First-principles data

Within r2SCAN+rVV10, I4/mmm In (101)/P63/mmc CuScO2 (10-10) (remark: this method failed a lab check: work of separation) is found to have a work of separation of 0.636 J/m².
Within r2SCAN+rVV10, Fm-3m LaH2 (111)/R-3m CuAlO2 (01-12) (remark: this method failed a lab check: work of separation) is found to have a work of separation of 1.04 J/m².